DFT results

Compound  Space group  Case  Method  Result
RbTlAgCl6  C2  -  r²SCAN+rVV10  electron effective mass m* 14.00 m_e
Sn5Se6  R-3m  -1% biaxial strain in the (0001) plane  r²SCAN+rVV10  lattice strain perpendicular to the (0001) planes 1.212 %